When BaNiSn3 [No. 107] is calculated with r2SCAN, the interband ε2 at 3 eV is 13 and the interband ε2 at 5 eV is 6.4.
We ran r2SCAN on Cu2GeS3 [No. 157] and found that its interband ε2 at 0.5 eV is 6.6, its interband ε2 at 0.75 eV is 9.0, its interband ε2 at 1 eV is 6.4, its interband ε2 at 1.25 eV is 4.8, its interband ε2 at 1.5 eV is 3.4 and its interband ε2 at 2 eV is 6.1.
We ran r2SCAN on CaLa2Zn4Si4 [No. 71] and found that its interband ε2 at 0.5 eV is 23, its interband ε2 at 0.75 eV is 23, its interband ε2 at 1 eV is 21, its interband ε2 at 1.25 eV is 17, its interband ε2 at 1.5 eV is 19 and its interband ε2 at 2 eV is 21.
When ScFeRhIr [F-43m] is calculated with r2SCAN, the interband ε2 at 3 eV is 15 and the interband ε2 at 5 eV is 12.
When Pt2CuSn [No. 59] is calculated with r2SCAN, the interband ε2 at 3 eV is 10 and the interband ε2 at 5 eV is 7.3.
We ran r2SCAN on DyPdAs [No. 62] and found that its interband ε2 at 3 eV is 15 and its interband ε2 at 5 eV is 9.0.
When Rh4GeSb3 [No. 6] is calculated with r2SCAN, the interband ε2 at 3 eV is 16 and the interband ε2 at 5 eV is 13.
When Fe7Ge [No. 139] is calculated with r2SCAN, the interband ε2 at 0.5 eV is 91, the interband ε2 at 0.75 eV is 46, the interband ε2 at 1 eV is 34, the interband ε2 at 1.25 eV is 32, the interband ε2 at 1.5 eV is 28 and the interband ε2 at 2 eV is 19.
When Zr2Zn [No. 140] is calculated with r2SCAN, the interband ε2 at 0.5 eV is 96, the interband ε2 at 0.75 eV is 53, the interband ε2 at 1 eV is 54, the interband ε2 at 1.25 eV is 46, the interband ε2 at 1.5 eV is 33 and the interband ε2 at 2 eV is 22.
We ran r2SCAN on GdRh2Si2 [No. 139] and found that its interband ε2 at 3 eV is 11 and its interband ε2 at 5 eV is 7.1.
We ran r2SCAN on PuAgCd [No. 187] and found that its interband ε2 at 0.5 eV is 41, its interband ε2 at 0.75 eV is 50, its interband ε2 at 1 eV is 40, its interband ε2 at 1.25 eV is 32, its interband ε2 at 1.5 eV is 28 and its interband ε2 at 2 eV is 23.
We ran r2SCAN on CaMg2Ni2 [I4/mmm] and found that its interband ε2 at 0.5 eV is 66, its interband ε2 at 0.75 eV is 22, its interband ε2 at 1 eV is 21, its interband ε2 at 1.25 eV is 34, its interband ε2 at 1.5 eV is 26 and its interband ε2 at 2 eV is 19.